crystal	symmetry	functional	static dielectric constant ε0
LiZn(CO₃)(OH)	Pmn2₁	r2SCAN meta-GGA	5.8